DFT results

r²SCAN gives delta-zirconium dihydride (space group Fm-3m) a 4d-projected local density of states at the Fermi level per eV per zirconium atom of 1.52 and a 1s-projected local density of states at the Fermi level per eV per hydrogen atom of 0.001.